DFT results

When NaLiWO₄ (P4₁22) is calculated with r²SCAN, the magnetic moment per formula unit is 0.00 μB.
When W3MoB4 (Pmm2) is calculated with r²SCAN, the magnetic moment per formula unit is 0.00 μB.
When cesium manganese bromide (P6₃/mmc) is calculated with HSE (remark: not the ground state), the magnetic moment per formula unit is 5.0 μB.
We ran TM on MnFe₄Ge₃ (Im3̄m) (remark: another spin order may be lower) and found that its magnetic moment per formula unit is 3.00 μB.
When Sr4NiO6 (R-3c) is calculated with r2SCAN+U, the magnetic moment per formula unit is 0.00 μB.
When MnFe (Cmme) is calculated with GGA-PBEsol (remark: another spin order may be lower), the magnetic moment per formula unit is 2.84 μB.
When TiN₂O₆ (P2₁) is calculated with r2SCAN+U+rVV10, the magnetic moment per formula unit is 0.00 μB.
When rhombohedral AsI3 (R-3) is calculated with r2SCAN+D4, the magnetic moment per formula unit is 0.00 μB.
We ran r2SCAN+rVV10 on Nb₂Cr₂CN₂ (Imm2) (remark: another spin order may be lower) and found that its magnetic moment per formula unit is 4.02 μB.
We ran PBEsol+SOC on YCo₂P₂ (P4/nmm) and found that its magnetic moment per formula unit is 0.53 μB.
When Ni₃Zn (I4/mmm) is calculated with r²SCAN, the magnetic moment per formula unit is 1.26 μB.
When MoReS₃Se (P3m1) is calculated with r²SCAN (remark: another spin order may be lower), the magnetic moment per formula unit is 0.74 μB.